Computed values

1. KSrNb$_{2}$O$_{6}$ (P4/mmm, No. 123): anisotropic Eliashberg theory in r2SCAN superconducting temperature by anisotropic Eliashberg theory in r2SCAN, with any correction for spin-orbit coupling 0.0 K